First-principles data

## Y$_2$FeRhAl$_4$ (Amm2, #38)
r²SCAN results
3p orbital population per Al atom (occupied states): 2.3
centre of gravity of the occupied Al 3p states with respect to the Fermi energy: -2.76 eV

## CoGa2GeO6 (C2/c)
r²SCAN+U results
4s orbital population per Ge atom (occupied states): 0.6
normalized first moment of the occupied Ge 4s projected density of states about the VBM: -8.74 eV
4p orbital population per Ge atom (occupied states): 0.9
normalized first moment of the occupied Ge 4p projected density of states about the VBM: -5.75 eV
2p orbital population per O atom (occupied states): 5.0
normalized first moment of the occupied O 2p projected density of states about the VBM: -3.78 eV

## CsNaHgF$_6$ (P312, #149)
r²SCAN results
5p orbital population per Cs atom (occupied states): 6.0
normalized first moment of the occupied Cs 5p projected density of states about the VBM: -4.43 eV
5d orbital population per Hg atom (occupied states): 9.3
normalized first moment of the occupied Hg 5d projected density of states about the VBM: -5.42 eV
2p orbital population per F atom (occupied states): 5.6
normalized first moment of the occupied F 2p projected density of states about the VBM: -1.66 eV

## Sr2Ir4AlSi3 (P-4m2)
r²SCAN results
5d orbital population per Ir atom (occupied states): 8.3
centre of gravity of the occupied Ir 5d states with respect to the Fermi energy: -3.23 eV
3p orbital population per Al atom (occupied states): 2.0
centre of gravity of the occupied Al 3p states with respect to the Fermi energy: -4.08 eV
3p orbital population per Si atom (occupied states): 2.9
centre of gravity of the occupied Si 3p states with respect to the Fermi energy: -4.17 eV

## Si
r²SCAN results
3p orbital population per Si atom (occupied states): 2.8
normalized first moment of the occupied Si 3p projected density of states about the VBM: -3.65 eV

## K$_2$IF$_7$ (C2/c, #15)
r²SCAN results
3p orbital population per K atom (occupied states): 6.0
normalized first moment of the occupied K 3p projected density of states about the VBM: -10.59 eV
5p orbital population per I atom (occupied states): 1.8
normalized first moment of the occupied I 5p projected density of states about the VBM: -6.32 eV
2p orbital population per F atom (occupied states): 5.6
normalized first moment of the occupied F 2p projected density of states about the VBM: -2.80 eV

## HfRhCuSn (F$\bar{4}$3m, #216)
r²SCAN results
5d orbital population per Hf atom (occupied states): 3.2
centre of gravity of the occupied Hf 5d states with respect to the Fermi energy: -2.86 eV
4d orbital population per Rh atom (occupied states): 8.4
centre of gravity of the occupied Rh 4d states with respect to the Fermi energy: -2.91 eV
3d orbital population per Cu atom (occupied states): 9.7
centre of gravity of the occupied Cu 3d states with respect to the Fermi energy: -3.56 eV

## Rb$_2$CrCl$_2$F$_4$ (I4/mmm, #139)
r²SCAN+U results
2p orbital population per F atom (occupied states): 5.6
normalized first moment of the occupied F 2p projected density of states about the VBM: -3.24 eV

## Rh$_5$Ir$_4$Pt (P4/mmm, #123)
r²SCAN results
4d orbital population per Rh atom (occupied states): 8.1
centre of gravity of the occupied Rh 4d states with respect to the Fermi energy: -3.32 eV
5d orbital population per Ir atom (occupied states): 7.8
centre of gravity of the occupied Ir 5d states with respect to the Fermi energy: -3.77 eV
5d orbital population per Pt atom (occupied states): 8.8
centre of gravity of the occupied Pt 5d states with respect to the Fermi energy: -3.72 eV

## LaAgZn11 (C2/m)
r²SCAN results
5d orbital population per La atom (occupied states): 3.4
centre of gravity of the occupied La 5d states with respect to the Fermi energy: -2.03 eV
4f orbital population per La atom (occupied states): 0.2
centre of gravity of the occupied La 4f states with respect to the Fermi energy: -1.85 eV
4d orbital population per Ag atom (occupied states): 9.8
centre of gravity of the occupied Ag 4d states with respect to the Fermi energy: -5.58 eV

## RbTlUBr$_6$ (P$\bar{3}$1c, #163)
r²SCAN+U results
4p orbital population per Rb atom (occupied states): 6.0
normalized first moment of the occupied Rb 4p projected density of states about the VBM: -9.96 eV
6s orbital population per Tl atom (occupied states): 2.0
normalized first moment of the occupied Tl 6s projected density of states about the VBM: -3.53 eV
6p orbital population per Tl atom (occupied states): 0.7
6d orbital population per U atom (occupied states): 2.2

## BaZnGa$_2$Si (Imm2, #44)
r²SCAN results
4p orbital population per Ga atom (occupied states): 2.6
centre of gravity of the occupied Ga 4p states with respect to the Fermi energy: -3.35 eV
3p orbital population per Si atom (occupied states): 3.4
centre of gravity of the occupied Si 3p states with respect to the Fermi energy: -3.02 eV

## MoCoSi (P2$_1$/m, #11)
r²SCAN results
4d orbital population per Mo atom (occupied states): 5.4
centre of gravity of the occupied Mo 4d states with respect to the Fermi energy: -3.04 eV
3d orbital population per Co atom (occupied states): 7.9
centre of gravity of the occupied Co 3d states with respect to the Fermi energy: -2.28 eV
3p orbital population per Si atom (occupied states): 2.9
centre of gravity of the occupied Si 3p states with respect to the Fermi energy: -4.45 eV

## Ca$_3$Ag$_4$In$_7$ (C2/m, #12)
r²SCAN results
4d orbital population per Ag atom (occupied states): 9.8
centre of gravity of the occupied Ag 4d states with respect to the Fermi energy: -5.34 eV
5s orbital population per In atom (occupied states): 1.3
centre of gravity of the occupied In 5s states with respect to the Fermi energy: -5.60 eV
5p orbital population per In atom (occupied states): 2.5
centre of gravity of the occupied In 5p states with respect to the Fermi energy: -2.76 eV

## Sr$_2$La$_2$CuMnO$_8$ (Pmmm, #47)
r²SCAN+U results
3d orbital population per Mn atom (occupied states): 4.9
centre of gravity of the occupied Mn 3d states with respect to the Fermi energy: -4.47 eV
2p orbital population per O atom (occupied states): 5.0
centre of gravity of the occupied O 2p states with respect to the Fermi energy: -3.33 eV

## V3GeC (Cmcm)
r²SCAN results
2p orbital population per C atom (occupied states): 3.3
centre of gravity of the occupied C 2p states with respect to the Fermi energy: -4.59 eV

## C$_7$H$_{14}$N$_4$O$_5$S (P1, #1)
r²SCAN+rVV10 results
2p orbital population per N atom (occupied states): 3.4
normalized first moment of the occupied N 2p projected density of states about the VBM: -5.77 eV
3p orbital population per S atom (occupied states): 4.4
normalized first moment of the occupied S 3p projected density of states about the VBM: -1.22 eV

## CoTeSe (P3m1, #156)
r²SCAN+rVV10 results
4p orbital population per Se atom (occupied states): 4.4
centre of gravity of the occupied Se 4p states with respect to the Fermi energy: -3.58 eV

## Zr$_3$Ni$_2$PdAl$_3$ (P$\bar{6}$2m, #189)
r²SCAN results
3p orbital population per Al atom (occupied states): 2.4
centre of gravity of the occupied Al 3p states with respect to the Fermi energy: -2.87 eV

## C$_{28}$H$_{32}$CdO$_9$ (C2, #5)
r²SCAN+rVV10 results
2p orbital population per O atom (occupied states): 4.7
normalized first moment of the occupied O 2p projected density of states about the VBM: -4.77 eV

## Sr$_2$Mg$_6$IrPt (Fm$\bar{3}$m, #225)
r²SCAN results
5d orbital population per Ir atom (occupied states): 8.9
centre of gravity of the occupied Ir 5d states with respect to the Fermi energy: -2.43 eV
5d orbital population per Pt atom (occupied states): 9.6
centre of gravity of the occupied Pt 5d states with respect to the Fermi energy: -3.58 eV

## La$_2$CuPtO$_6$ (P2$_1$/m, #11)
r²SCAN+U results
5d orbital population per La atom (occupied states): 1.1
normalized first moment of the occupied La 5d projected density of states about the VBM: -3.37 eV
4f orbital population per La atom (occupied states): 0.2
normalized first moment of the occupied La 4f projected density of states about the VBM: -2.36 eV
3d orbital population per Cu atom (occupied states): 9.2
normalized first moment of the occupied Cu 3d projected density of states about the VBM: -3.63 eV

## Eu$_2$NiH$_6$ (I4/mmm, #139)
r²SCAN results
5d orbital population per Eu atom (occupied states): 1.6
centre of gravity of the occupied Eu 5d states with respect to the Fermi energy: -4.22 eV
4f orbital population per Eu atom (occupied states): 6.8
centre of gravity of the occupied Eu 4f states with respect to the Fermi energy: -0.28 eV
3d orbital population per Ni atom (occupied states): 8.8
centre of gravity of the occupied Ni 3d states with respect to the Fermi energy: -2.42 eV

## Ba$_5$Bi$_2$ (C2/c, #15)
r²SCAN+rVV10 results
5p orbital population per Ba atom (occupied states): 6.0
normalized first moment of the occupied Ba 5p projected density of states about the VBM: -14.58 eV
6s orbital population per Bi atom (occupied states): 1.9
normalized first moment of the occupied Bi 6s projected density of states about the VBM: -10.45 eV
6p orbital population per Bi atom (occupied states): 4.9
normalized first moment of the occupied Bi 6p projected density of states about the VBM: -2.01 eV

## Gd$_2$HfO$_5$ (Cmcm, #63)
r²SCAN results
5d orbital population per Gd atom (occupied states): 1.2
normalized first moment of the occupied Gd 5d projected density of states about the VBM: -2.26 eV
4f orbital population per Gd atom (occupied states): 7.1
normalized first moment of the occupied Gd 4f projected density of states about the VBM: -1.87 eV
5d orbital population per Hf atom (occupied states): 1.7
normalized first moment of the occupied Hf 5d projected density of states about the VBM: -2.70 eV

## C30H24CoN8O10 (P-1)
r²SCAN+rVV10 results
2p orbital population per N atom (occupied states): 3.1
normalized first moment of the occupied N 2p projected density of states about the VBM: -5.93 eV
1s orbital population per H atom (occupied states): 0.6
normalized first moment of the occupied H 1s projected density of states about the VBM: -7.67 eV

## Ta$_5$Mo$_2$ (P$\bar{1}$, #2)
r²SCAN results
5d orbital population per Ta atom (occupied states): 4.0
centre of gravity of the occupied Ta 5d states with respect to the Fermi energy: -1.91 eV
4d orbital population per Mo atom (occupied states): 5.3
centre of gravity of the occupied Mo 4d states with respect to the Fermi energy: -2.09 eV

## LiBePO$_4$ (R3, #146)
r²SCAN results
3p orbital population per P atom (occupied states): 1.1
normalized first moment of the occupied P 3p projected density of states about the VBM: -5.19 eV
2p orbital population per O atom (occupied states): 5.1
normalized first moment of the occupied O 2p projected density of states about the VBM: -2.72 eV

## AgAu$_3$Zn$_2$ (Cmmm, #65)
r²SCAN results
4d orbital population per Ag atom (occupied states): 9.9
centre of gravity of the occupied Ag 4d states with respect to the Fermi energy: -4.74 eV
5d orbital population per Au atom (occupied states): 9.8
centre of gravity of the occupied Au 5d states with respect to the Fermi energy: -4.82 eV
3d orbital population per Zn atom (occupied states): 10
centre of gravity of the occupied Zn 3d states with respect to the Fermi energy: -7.79 eV

## Zr$_6$Al$_7$ (R$\bar{3}$m, #166)
r²SCAN results
4d orbital population per Zr atom (occupied states): 3.1
centre of gravity of the occupied Zr 4d states with respect to the Fermi energy: -1.48 eV
3p orbital population per Al atom (occupied states): 2.3
centre of gravity of the occupied Al 3p states with respect to the Fermi energy: -3.23 eV

## MgGaBi (F$\bar{4}$3m, #216)
r²SCAN+rVV10 results
4s orbital population per Ga atom (occupied states): 1.8
normalized first moment of the occupied Ga 4s projected density of states about the VBM: -5.23 eV
4p orbital population per Ga atom (occupied states): 1.9
6s orbital population per Bi atom (occupied states): 1.8
normalized first moment of the occupied Bi 6s projected density of states about the VBM: -10.80 eV
6p orbital population per Bi atom (occupied states): 3.8

## HfTi$_2$Ir (Immm, #71)
r²SCAN results
5d orbital population per Hf atom (occupied states): 3.1
centre of gravity of the occupied Hf 5d states with respect to the Fermi energy: -2.53 eV
3d orbital population per Ti atom (occupied states): 2.9
centre of gravity of the occupied Ti 3d states with respect to the Fermi energy: -1.47 eV
5d orbital population per Ir atom (occupied states): 7.9
centre of gravity of the occupied Ir 5d states with respect to the Fermi energy: -3.59 eV